Simulation summary

Compound & Symmetry & Functional & Volume of the unit cell (Z = 2) [Å³] \\
\hline
V$_2$Ti$_2$C$_3$ & C2/m & r2SCAN & 150.9 \\